DFT results

B3AsP2 (space group Imm2, no. 44) by HSE06+D3 -> unit cell volume (Z = 2) 142.4 Å³, volume per atom 11.87 Å³
Nb2PdS5 (space group C2/m, no. 12) by r2SCAN -> volume of the conventional unit cell (Z = 4) 616.6 Å³
Mo15Se19 (space group P63/m) by r2SCAN -> unit cell volume (68 atoms) 1583 Å³
Sc2Zn (space group Pnma, no. 62) by r2SCAN -> volume of the conventional unit cell (Z = 4) 245.3 Å³